La₂MnRhO₆ (C2/m) was studied in r2SCAN+U shifted to the HSE06 gap, where its calculated onset energy in excess of the band gap E_g equals 0.37 eV, its threshold energy for direct absorption of 10 per micrometer equals 2.31 eV, its direct optical absorption coefficient α at λ = 589 nm equals 5.1 per μm and its ideal solar cell efficiency for a 0.5 μm thick absorber with direct absorption only equals 18.0 %.

RbAgUSe₃ (Cmcm) was studied in r2SCAN+rVV10 shifted to the HSE06 gap, where its calculated onset energy in excess of the band gap E_g equals 0.35 eV, its threshold energy for direct absorption of 10 per micrometer equals 2.56 eV, its direct optical absorption coefficient α at λ = 589 nm equals 0.060 per μm and its ideal solar cell efficiency for a 0.5 μm thick absorber with direct absorption only equals 14.7 %.

Sr₄Te₃Se (P2/c) was studied in r2SCAN+rVV10 shifted to the HSE06 gap, where its calculated onset energy in excess of the band gap E_g equals 0.71 eV, its threshold energy for direct absorption of 10 per micrometer equals 3.35 eV, its direct optical absorption coefficient α at λ = 589 nm equals 0.00 per μm and its ideal solar cell efficiency for a 0.5 μm thick absorber with direct absorption only equals 2.3 %.

Within r2SCAN shifted to the HSE06 gap, Rb₂K₂O(NO₂)₂ (Immm) is found to have a calculated onset energy in excess of the band gap E_g of 0.23 eV, a threshold energy for direct absorption of 10 per micrometer of 6.27 eV, a direct optical absorption coefficient α at λ = 589 nm of 2.4 per μm and an ideal solar cell efficiency for a 0.5 μm thick absorber with direct absorption only of 19.9 %.